Computed values

Formula  Symmetry  Method  Small-sphere absorption in water over the 400–700 nm range [μm²/μm³]  Small-sphere absorption in water over the 700–1350 nm range [μm²/μm³]
MoV2W  #225  r2SCAN  10  4.4
CNb2S MAX phase  -  r2SCAN  23  3.4